Calculated properties

Calculations on SrNa2O2 (P-3m1, No. 164) with r2SCAN+rVV10 yield a cell volume V of 74.35 Å³ and a number of atoms in the cell of 5.

Calculations on Er2FeBC (Pnma) with GGA-PBE yield a conventional cell volume of 310.4 Å³ and a number of atoms in the cell of 20.

With r2SCAN+rVV10, we obtain for GaNaI3Br (P21/c, No. 14) a unit cell volume of 891.1 Å³ and a number of atoms in the cell of 24.

With SevenNet-0+D3(BJ) (machine-learned potential), we obtain for Ni2RbK3O4 (Amm2, No. 38) a unit cell volume of 409.3 Å³ and a number of formula units Z of 2.

Calculations on ordered PdPtSi0.25Ge0.75 (I4mm, No. 107) with SOGGA yield a unit-cell volume (24 atoms) of 364.5 Å³.

With PET-OMAD-S (machine-learned potential), we obtain for Li5ZrSc4 (P4/mmm, No. 123) a cell volume of 197.8 Å³ and a number of formula units Z of 1.

With PET-MAD-S 1.6 (machine-learned potential), we obtain for Ru3Ta (Pm-3m, No. 221) a cell volume (4 atoms) of 58.29 Å³.

Calculations on RuGe (Pm-3m, No. 221) with r²SCAN yield a unit cell volume (Z = 1) of 27.26 Å³.

Calculations on Sn4SSeTe2 (C2/m) with GGA-PBEsol yield a cell volume V of 443.4 Å³ and a number of atoms in the cell of 16.

With optB88-vdW, we obtain for GeSSe (Cc, No. 9) a cell volume V (Z = 4) of 309.4 Å³ and a volume per atom of 25.78 Å³.

With r2SCAN+rVV10, we obtain for NiBeO3 (C2/m, No. 12) a volume of the conventional unit cell of 159.8 Å³ and a number of atoms in the cell of 20.

With r²SCAN, we obtain for Pb3MgS2SeTe (I4mm, No. 107) a conventional cell volume (32 atoms) of 901.8 Å³.

Calculations on CoTiP (F-43m, No. 216) with SCAN yield a conventional cell volume (12 atoms) of 158.6 Å³.

Calculations on CoKO2 (I-42d, No. 122) with r²SCAN yield a unit cell volume of 233.4 Å³ and a number of atoms in the cell of 16.

With PBE+D3(BJ), we obtain for Ti2ZrHf2S10 (C2, No. 5) a volume of the unit cell of 607.0 Å³ and a number of formula units Z of 2.

Calculations on SnPd (P63/mmc, No. 194) with r²SCAN yield a unit-cell volume (Z = 2) of 80.48 Å³.

With GGA-PBEsol, we obtain for Rh5ZnTi2 (I4/mmm, No. 139) a volume of the unit cell of 219.1 Å³ and a number of atoms in the cell of 16.

Calculations on Li2GeF6 (P-31m, No. 162) with GGA-PBEsol yield a unit cell volume of 88.45 Å³, a number of atoms in the cell of 9 and a volume per atom of 9.828 Å³.

With PET-OMat-S (machine-learned potential), we obtain for HfZr5Fe8In2 (C2/m) a conventional cell volume of 495.9 Å³ and a number of atoms in the cell of 32.

With r2SCAN+rVV10, we obtain for ZnNiBa2 (R3m, No. 160) a conventional cell volume (hexagonal axes) of 416.9 Å³ and a number of atoms in the cell of 12.

With r²SCAN, we obtain for Mg5Sc (Cmmm, No. 65) a volume of the conventional unit cell of 273.8 Å³ and a number of formula units Z of 2.

With HSE, we obtain for AlBeZnAgSe4 (I-4, No. 82) a unit cell volume (Z = 2) of 353.4 Å³.

With r²SCAN, we obtain for Al5Pd4Ir (P4/mmm, No. 123) a cell volume of 140.3 Å³ and a number of atoms in the cell of 10.

With GAM, we obtain for Ti4C2AsSe (P-6m2, No. 187) a unit cell volume of 106.2 Å³, a number of atoms in the cell of 8 and a volume per atom of 13.28 Å³.

With r²SCAN, we obtain for Y3Pd2Mg (P4/mmm) a cell volume V (Z = 1) of 140.2 Å³.

Calculations on CoPt3Si8 (Cmmm) with optB86b-vdW yield a unit cell volume of 367.4 Å³ and a number of formula units Z of 2.

Calculations on ZrSeTe (P3m1, No. 156) with r2SCAN+D3(BJ) yield a volume of the unit cell (3 atoms) of 84.71 Å³.

With r²SCAN, we obtain for Rh6YSb4 (P-6m2, No. 187) a unit cell volume (11 atoms) of 198.7 Å³ and a volume per atom of 18.06 Å³.

Calculations on VS2 (R-3m) with r2SCAN+D3(BJ) yield a unit cell volume (hexagonal axes, Z = 3) of 159.5 Å³.

With r²SCAN, we obtain for LiZrNO (Pmmn) a cell volume V (Z = 2) of 87.53 Å³.

With r²SCAN, we obtain for LiY4Zn2Al (R-3m) a unit cell volume (hexagonal axes) of 565.4 Å³ and a number of atoms in the cell of 24.

Calculations on MoTiNb2Se8 (Pmm2, No. 25) with r2SCAN+D3(BJ) yield a unit cell volume (12 atoms) of 259.9 Å³.